Calculated properties

tetragonal YNi2B2C (space group No. 139) was studied in r2SCAN, where its net magnetic moment equals 0.00 μB/formula unit. orthorhombic CaCrO4·H2O (space group No. 61) was studied in r2SCAN, where its total spin moment equals 0.00 μB per formula unit. Within r²SCAN+rVV10, orthorhombic Ca3Al2As4 (space group No. 58) is found to have a magnetic moment of 0.00 μB per formula unit. tetragonal MnCo2H3 (space group No. 141) was studied in r2SCAN, where its net magnetic moment per f.u. equals 6.03 μB. Within r2SCAN, EuZn7Ni8(CN)32 (space group P-42m) (remark: the magnetic order is undecided) is found to have a net magnetic moment per f.u. of 7.00 μB. orthorhombic BaNiF4 (space group No. 36) was studied in revPBE (remark: in its own antiferromagnetic order), where its net moment per formula unit equals 0.00 μB. Within r2SCAN, orthorhombic MgBe2Te3 (space group No. 36) is found to have a total magnetic moment of 0.00 μB per formula unit. Within HISS, orthorhombic Fe4Pd3Pt2 (space group No. 44) (remark: doubtful: the cells may differ in a second way, such as a distortion that only some of them made, so their differences needn't come from the stated change; another spin order may be lower) is found to have a net moment of 14.89 μB/formula unit. Within r2SCAN, monoclinic CaNF (space group No. 10) is found to have a magnetic moment of 0.00 μB/formula unit. Within PBE, cubic SrCaFeNbO6 (space group No. 216) (remark: doubtful: the run may have ended in a false, metastable or unconverged electronic or spin state; other calculations of this phase find no net moment) is found to have a net magnetic moment of 2.7 μB/formula unit. LiNiO2 (space group I41/amd) was studied in PBE, where its magnetic moment equals 0.00 μB/formula unit. Within r2SCAN, Hf3Fe8Ga (space group P3m1) is found to have a net magnetic moment of 15.28 μB per formula unit.